According to r²SCAN, Ba2Cd3Zn (P21/m) has a net magnetic moment of 0.00 μB per formula unit.
At the r2SCANh level, monoclinic CsAg₃Se₂ (No. 12) shows a magnetic moment per formula unit of 0.00 μB.
At the r²SCAN level, cubic Fe₇GaN₂ (No. 225) shows a magnetic moment per formula unit of 17.5 μB.
At the r2SCANh level, rhombohedral AuGa₃₁As₈P₂₄ (No. 160) shows a magnetic moment per formula unit of 0.00 μB.